Computed values

| compound | symmetry | method | elastic constant (C44) [GPa] | elastic constant (C55) [GPa] | elastic constant (C66) [GPa] | elastic constant (C14) [GPa] | elastic constant (C15) [GPa] | elastic constant (C16) [GPa] |
|---|---|---|---|---|---|---|---|---|
| Mg3BiSb | P-1 | r²SCAN+rVV10 | 15.2 | 16.8 | 2.7 | 5.5 | 0.4 | 0.6 |